Calculated properties

Task: estimate the r2SCAN result for SiO2 (P6522).
Answer: unit cell volume (Z = 6) 323.6 Å³

Task: estimate the MACE-MPA-0 (machine-learned potential) result for Ti3In (P4/mmm) (remark: doubtful: it relaxed to a cell whose proportions differ from the given one's by over 8%).
Answer: unit cell volume (Z = 1) 73.06 Å³ and volume per atom 18.26 Å³

Q: What does MACE-MPA-0 (machine-learned potential) give for AuAg2Hf (I4/mmm)?
A: The conventional cell volume is 145.4 Å³ and the number of atoms in the cell is 8.

Q: What does r²SCAN+rVV10 give for Na3BN2 (P42/mnm)?
A: The unit cell volume is 163.1 Å³ and the number of formula units Z is 2.

Q: What does r2SCAN give for Nb4Sr4O11 (P4/mmm)?
A: The unit cell volume is 261.1 Å³, the number of atoms in the cell is 19 and the volume per atom is 13.74 Å³.

Task: estimate the r2SCAN result for K2ScBiTe4 (P2/m).
Answer: volume of the unit cell 280.2 Å³ and number of formula units Z 1

Q: What does MACE-MPA-0+D3(BJ) (machine-learned potential) give for GaAlZnSe4 (Imma)?
A: The unit cell volume (Z = 4) is 594.4 Å³.

Task: estimate the OFR2 result for Ru5Nb (P-62m).
Answer: volume of the conventional unit cell (Z = 1) 84.34 Å³ and volume per atom 14.06 Å³

Task: estimate the PBEsol result for InAgAu (P4/nmm).
Answer: unit cell volume 111.4 Å³ and number of formula units Z 2

Q: What does PET-OMAD-S (machine-learned potential) give for Ga2MgP2 (P63/mmc)?
A: The volume of the unit cell (10 atoms) is 190.2 Å³.

Task: estimate the r²SCAN+rVV10 result for Cd3TeS2 (Fdd2).
Answer: conventional cell volume (Z = 16) 2676 Å³

Q: What does PBEsol give for alpha-Sn (Fd-3m)?
A: The unit cell volume is 279.8 Å³ and the number of atoms in the cell is 8.

Task: estimate the r2SCAN result for Sn2Si2CGe3 (Cmm2).
Answer: cell volume 340.4 Å³ and number of formula units Z 2

Q: What does MACE-MPA-0 (machine-learned potential) give for PbZn3Te4 (Pm-3m)?
A: The cell volume (8 atoms) is 219.5 Å³.

Q: What does r2SCAN give for IrRbLiKH6 (F-43m)?
A: The unit cell volume (Z = 4) is 567.8 Å³.

Task: estimate the PBE result for CsHoTe2 (I-42d).
Answer: unit cell volume 829.9 Å³ and number of formula units Z 4

Task: estimate the r²SCAN+rVV10 result for Be6CdS7 (R3m).
Answer: unit cell volume (hexagonal axes, Z = 3) 656.3 Å³

Task: estimate the r2SCAN result for BiCu2BSe4 (Ama2).
Answer: unit-cell volume 706.1 Å³ and number of formula units Z 4

Task: estimate the r2SCAN result for SnIrCo4Sc12 (Immm).
Answer: volume of the unit cell (Z = 2) 701.3 Å³ and volume per atom 19.48 Å³

Q: What does PBEsol give for Ta2Hf3 (P3m1)?
A: The unit cell volume (10 atoms) is 199.4 Å³ and the volume per atom is 19.94 Å³.

Task: estimate the r2SCAN result for Pd6FeTa (P4/mmm).
Answer: unit cell volume 118.4 Å³ and number of atoms in the cell 8

Task: estimate the r²SCAN+U result for VO3H3 (P-1).
Answer: unit cell volume (Z = 4) 217.6 Å³ and volume per atom 7.770 Å³

Q: What does r²SCAN+rVV10 give for K3HgN5O11 (Pnma)?
A: The unit cell volume (80 atoms) is 1142 Å³.

Task: estimate the SevenNet-0 (machine-learned potential) result for ZrSiO4 (P2).
Answer: unit-cell volume 316.7 Å³ and number of atoms in the cell 18